Q: What does PBEsol give for NaPdH2 in P4/mmm, no. 123?
A: The cell volume is 42.80 Å³ and the number of atoms in the cell is 4.

Q: What does PBE+D3(BJ) give for Al3Ge in P63/mmc?
A: The cell volume is 132.1 Å³ and the number of formula units Z is 2.

Task: estimate the PBE result for InGa2As3 in Imm2.
Answer: cell volume (Z = 2) 307.4 Å³ and volume per atom 25.62 Å³

Q: What does SevenNet-l3i5 (machine-learned potential) give for CoNiSi2 in Pmn21, no. 31 (remark: doubtful: it relaxed to a cell whose proportions differ from the given one's by over 8%)?
A: The cell volume is 94.93 Å³, the number of formula units Z is 2 and the volume per atom is 11.87 Å³.

Task: estimate the r2SCAN result for Li5Pt3Sb3 in P63/mmc, no. 194.
Answer: cell volume (Z = 2) 388.5 Å³

Q: What does r²SCAN+rVV10 give for LiAgGaBr5 in C2/c, no. 15?
A: The cell volume (Z = 4) is 899.8 Å³ and the volume per atom is 28.12 Å³.

Task: estimate the MACE-MPA-0 (machine-learned potential) result for KSrBi in P63/mmc, no. 194.
Answer: cell volume 224.4 Å³, number of formula units Z 2 and volume per atom 37.40 Å³

Q: What does PET-OMat-S (machine-learned potential) give for Li2Sn2C3 in R3m, no. 160?
A: The cell volume (hexagonal axes) is 301.7 Å³ and the number of formula units Z is 3.